{"compound": "Rh", "method": "PW91", "volume of the unit cell (4 atoms) [Å³]": 56.42}
{"compound": "K3AuO", "space_group": "Pm-3m, No. 221", "method": "r²SCAN", "volume of the unit cell [Å³]": 142.4, "number of atoms in the cell": 5}
{"compound": "Cu2GeSTe2", "space_group": "Cm", "method": "r²SCAN", "volume of the unit cell [Å³]": 285.3, "number of atoms in the cell": 12}
{"compound": "RhZn3", "space_group": "P6_3/mmc, No. 194", "method": "r²SCAN", "volume of the unit cell (8 atoms) [Å³]": 107.5, "volume per atom [Å³]": 13.44}
{"compound": "In2GaP3", "space_group": "Cm, No. 8", "method": "GGA-PBEsol", "remark": "doubtful: it relaxed to a cell whose proportions differ from the given one's by over 8%", "volume of the unit cell [Å³]": 282.0, "number of atoms in the cell": 12}
{"compound": "Pb3ZrNb2O9", "space_group": "Pm", "method": "SevenNet-l3i5 (machine-learned potential)", "volume of the unit cell [Å³]": 215.3, "number of atoms in the cell": 15, "volume per atom [Å³]": 14.36}
{"compound": "KNO2", "space_group": "P2_1/c, No. 14", "method": "HSE06", "volume of the unit cell [Å³]": 299.4, "number of atoms in the cell": 16, "volume per atom [Å³]": 18.71}
{"compound": "BaMgSbH", "space_group": "P3m1, No. 156", "method": "PET-MAD-S 1.6 (machine-learned potential)", "volume of the unit cell (4 atoms) [Å³]": 103.2}
{"compound": "Pb2MgSSe2", "space_group": "Imm2, No. 44", "method": "LDA", "volume of the unit cell [Å³]": 288.5, "number of formula units Z": 2}
{"compound": "ThOSe", "space_group": "P4/nmm, No. 129", "method": "r²SCAN", "volume of the unit cell (Z = 2) [Å³]": 115.3, "volume per atom [Å³]": 19.22}
{"compound": "CoPd2", "space_group": "Pnma", "method": "EAM (force field)", "volume of the unit cell (12 atoms) [Å³]": 164.4}
{"compound": "Ga3AlP2Sb2", "space_group": "Pmm2, No. 25", "method": "GGA-PBEsol", "volume of the unit cell [Å³]": 193.4, "number of formula units Z": 1}